According to r2SCAN+D4, zirconium(II) chloride (ZrCl2) (P-1, #2) has a unit cell volume (Z = 6) of 404.6 Å³ and a volume per atom of 22.48 Å³.
At the r²SCAN level, protactinium mononitride (PaN) (Fm-3m, #225) shows a unit cell volume (8 atoms) of 121.0 Å³.
According to MACE-MPA-0 (machine-learned potential), Co1 Mn1 Pd2 (Pmmm, #47) has a unit cell volume (4 atoms) of 57.07 Å³.
According to r2SCAN+rVV10, La1 Sb1 Si1 Zn1 (Cmm2, #35) has a unit cell volume of 1518 Å³ and a number of formula units Z of 16.
According to r²SCAN, Al2 Au1 Th1 (Cmcm, #63) has a unit cell volume (Z = 4) of 342.7 Å³ and a volume per atom of 21.42 Å³.
According to MACE-MPA-0 (machine-learned potential), CrCo2 (Cmcm) has a unit cell volume of 127.7 Å³ and a number of formula units Z of 4.
According to GGA-PBEsol, P1 Ti1 V1 (Pmmn, #59) has a unit cell volume of 79.45 Å³ and a number of atoms in the cell of 6.
According to GGA-PBE, lead tetraborate (PbB4O7) (Pmn21, #31) has a unit cell volume of 211.9 Å³ and a number of atoms in the cell of 24.
According to PET-OMat-S (machine-learned potential), Fe2 Hg1 Y3 (P4/mmm, #123) (remark: not the ground state) has a unit cell volume (6 atoms) of 128.3 Å³.
At the SevenNet-0 (machine-learned potential) level, cubic perovskite caesium magnesium chloride (Pm-3m, #221) shows a unit cell volume (5 atoms) of 135.9 Å³.
At the r²SCAN level, Hf3 N6 Nb2 Ti1 (C2/m, #12) shows a unit cell volume of 263.5 Å³ and a number of formula units Z of 2.
According to HSE06, Pb4 S3 Se3 Sn2 (C2/m, #12) has a unit cell volume of 656.1 Å³ and a number of atoms in the cell of 24.